Computed values

PbSnSeTe (space group P2/m) | r²SCAN | volume of the conventional unit cell (Z = 2) 247.3 Å³
hexagonal LiYb2ZnSn2 (space group P-6m2) | r²SCAN | unit cell volume (Z = 1) 139.9 Å³
rhombohedral Sn5C2Si3 (space group R3m) | r²SCAN | unit cell volume (hexagonal axes) 696.1 Å³ | number of formula units Z 3
Ni4AgSe8 (space group F-43m) | HISS | unit-cell volume 1032 Å³ | number of formula units Z 4
rhombohedral Mg3MoO6 (space group R3) | HSE06 | unit cell volume (hexagonal axes, Z = 3) 313.2 Å³
monoclinic CsSnBiI5Br (space group Cc) | PBEsol | conventional cell volume 1538 Å³ | number of atoms in the cell 36
hexagonal Y3RhIn2Al3 (space group P-62m) | r²SCAN | unit cell volume 196.3 Å³ | number of atoms in the cell 9
rock-salt ZrC (space group Fm-3m) | PET-OMat (a learned potential that was trained on PBE), at its own relaxed structure and not DFT's | volume of the conventional unit cell (Z = 4) 104.5 Å³ | volume per atom 13.06 Å³
matlockite-type BaFBr (space group P4/nmm) | PBEsol | volume of the unit cell (6 atoms) 148.1 Å³ | volume per atom 24.68 Å³
Gd4Ag15In5 (space group P3m1) | r²SCAN | unit-cell volume (Z = 1) 493.0 Å³
CaSm2SnC (space group P4/mmm) | r²SCAN | cell volume V 125.4 Å³ | number of atoms in the cell 5
PdPt2CoGe2 (space group P-6m2) | PBEsol | unit cell volume (6 atoms) 83.83 Å³
hexagonal Ta2Mn3Ru (space group P63/mmc) | r²SCAN | volume of the conventional unit cell 171.6 Å³ | number of atoms in the cell 12 | volume per atom 14.30 Å³
PtCu3 (space group C2/m) | PBEsol | conventional cell volume (Z = 2) 98.89 Å³
L12 UPb3 | optPBE-vdW (remark: not the ground state) | conventional cell volume (4 atoms) 116.0 Å³
monoclinic Ta11WSi24 (space group C2) | PBEsol | volume of the conventional unit cell 1023 Å³ | number of atoms in the cell 72